AuSn2In (No. 119) / DFT-r2SCAN / DOS near EF (about ±0.2 eV) 0.382 states/eV per atom / ⟨vF⟩ 10.77 10⁵ m/s / directionally averaged bare plasma frequency 7.778 eV / basal-plane Drude plasma energy ħω_p 7.303 eV / ħω_p,c 8.651 eV / direction-averaged resistivity scaling figure of merit (ρ0λ) 10.77 10⁻¹⁶ Ω m²
Hf2TiCu4Si4 (No. 71) / DFT-r2SCAN / occupation n_3p per Si atom 3.3 / silicon 3p band centre (filled states only, Fermi level at zero) -4.18 eV
La5Zn2Si (No. 140) / DFT-r2SCAN / occupation n_3p per Si atom 3.0 / silicon 3p band centre (filled states only, Fermi level at zero) -1.74 eV
AlTa3(PO4)6 (R3) / DFT-r2SCAN / high-frequency edge of the phonon DOS 1335 cm⁻¹ / highest LO phonon frequency at Γ 1335 cm⁻¹ / average phonon frequency ⟨ω⟩ 515 cm⁻¹ / TD derived from the average phonon frequency 989 K / largest phonon band gap 269 cm⁻¹ / phonon zero-point energy EZP 95.9 meV/atom
Ti2IrGa3 (R-3m), on the lattice of Hf2IrGa3 / DFT-HSE06 / DOS near EF (about ±0.2 eV) 0.432 states/eV per atom
NbRh4Zn3 (P4/mmm) / DFT-r2SCAN / mean atoms-in-molecules (AIM) charge on Nb 1.49 e / mean atoms-in-molecules (AIM) charge on Rh -0.67 e / mean atoms-in-molecules (AIM) charge on Zn 0.39 e
RbMnAuCl6 (C2) / r²SCAN+U+rVV10 / Mn atomic magnetic moment μ(Mn) 4.38 μ_B
VSe2 (vanadium diselenide) (No. 12) / r²SCAN+rVV10 / (ρλ)_max (worst transport axis) 465 ×10⁻¹⁶ Ω m² / current spin polarisation P -38 %
cristobalite-type boron arsenate (No. 82), interstitial arsenic (As_i) / DFT-HSE06 / transition level (+3/+5) above Ev 0.13 eV / transition level (+3/+5) below Ec 6.73 eV / transition level (+1/+3) above Ev 2.34 eV / transition level (+1/+3) below Ec 4.53 eV / donor level (0/+1) above Ev 3.45 eV / donor ionization energy (0/+1) 3.41 eV
Y3Fe2Ni7 (R-3m) / DFT-r2SCAN / principal EFG component Vzz at the Fe site -5.01 ×10²¹ V/m² / ηQ(Fe) 0.00
monoclinic zirconium dioxide (No. 14), arsenic replacing zirconium (As_Zr) / r²SCAN with HSE06 band edges / free-to-bound emission linewidth at room temperature (hole capture in charge state 0) 0.76 eV
FeSeS (No. 198) / r²SCAN + spin-orbit coupling / SOC-induced valence-band spin splitting 15 meV / linear-in-k valence-band spin-splitting parameter 0.19 eV Å / conduction band spin-splitting energy 0.00 meV